ordered Li2Sr0.5Ca0.5SiO4 [Pbcm, No. 57] by r²SCAN -> energy above hull 0.0 meV/atom, cohesive energy 5.55 eV/atom, density 3.26 g/cm³